r²SCAN+rVV10 run on WTe5 in Cmcm, (011) surface finished: work function φ = 4.49 eV